Q: What does r²SCAN give for InZnMg (F-43m, cubic)?
A: The bulk elastic modulus is 54 GPa.

Q: What does r²SCAN give for SnIrNb6 (Pm-3, cubic)?
A: The bulk elastic modulus is 197 GPa.

Task: estimate the r2SCAN+rVV10 result for CsSbS2 (P2_1/c, monoclinic).
Answer: bulk elastic modulus 21 GPa

Q: What does r²SCAN give for Zn4Cu3Ti (P4/mmm, tetragonal)?
A: The bulk elastic modulus is 123 GPa.

Q: What does PET-OMat-S (machine-learned potential) give for AgRuNb2 (P4/mmm, tetragonal)?
A: The bulk elastic modulus is 186 GPa.

Task: estimate the MACE-MPA-0 (machine-learned potential) result for CoFeNbSi (F-43m, cubic).
Answer: bulk elastic modulus 287 GPa

Task: estimate the r²SCAN result for IrBiKO6 (P312, trigonal).
Answer: bulk elastic modulus 47 GPa

Q: What does r2SCAN+rVV10 give for Ba2As (I4/mmm, tetragonal)?
A: The bulk elastic modulus is 29 GPa.

Task: estimate the r²SCAN result for Rh3Sn (I4/mmm).
Answer: bulk elastic modulus 222 GPa

Task: estimate the r²SCAN result for In6CoY2 (Cmmm, orthorhombic).
Answer: bulk elastic modulus 56 GPa

Q: What does r²SCAN give for Zn3MoZr4 (P4/mmm, tetragonal)?
A: The bulk elastic modulus is 119 GPa.

Q: What does r²SCAN give for GaCsTe2 (C2/c, monoclinic)?
A: The bulk elastic modulus is 19 GPa.

Task: estimate the SevenNet-0+D3(BJ) (machine-learned potential) result for AlScIn2O6 (C2/m, monoclinic).
Answer: bulk elastic modulus 174 GPa

Task: estimate the HSE06, Reuss's bound, as under hydrostatic pressure result for ZnWO4 (P2/c).
Answer: bulk elastic modulus 141 GPa
Experiment gives it a bulk modulus of 145 GPa (wolframite).

Task: estimate the r²SCAN result for PtMg2SrSi (I4mm, tetragonal).
Answer: bulk elastic modulus 65 GPa

Q: What does r²SCAN give for HfCu2Se2S (C2/m, monoclinic)?
A: The bulk elastic modulus is 57 GPa.

Task: estimate the PET-OMat-S (machine-learned potential) result for BiMnKCl6 (P312, trigonal).
Answer: bulk elastic modulus 14 GPa

Q: What does r²SCAN give for Co2YLa (Amm2, orthorhombic)?
A: The bulk elastic modulus is 46 GPa.

Task: estimate the r²SCAN result for In3Co2Ti3 (P-62m, hexagonal).
Answer: bulk elastic modulus 122 GPa

Q: What does r²SCAN give for AlPd2Mg (P4/mmm, tetragonal)?
A: The bulk elastic modulus is 137 GPa.

Q: What does r²SCAN give for TiFe4Sn (F-43m)?
A: The bulk elastic modulus is 143 GPa.

Q: What does r²SCAN give for VSr3N3 (Cmcm, orthorhombic)?
A: The bulk elastic modulus is 77 GPa.

Q: What does GGA-PBEsol give for Hf2CSb (R-3m, rhombohedral)?
A: The bulk elastic modulus is 147 GPa.

Task: estimate the r²SCAN result for HfY2CaAs4 (P2/m, monoclinic).
Answer: bulk elastic modulus 82 GPa